formula; symmetry; functional; result
Y₂AsSe; P4/mmm; r²SCAN+rVV10; net magnetic moment 0.00 μB per atom
Mn₂MgO₄; I4₁/a; r²SCAN+U; "mean phonon frequency (Mg) 333 cm-1; mean phonon frequency (Mn) 281 cm-1; mean phonon frequency (O) 443 cm-1"